Simulation summary

At the PBEsol level, PtNi3 intermetallic (#12) shows a shortest interatomic distance d_min of 2.477 Å.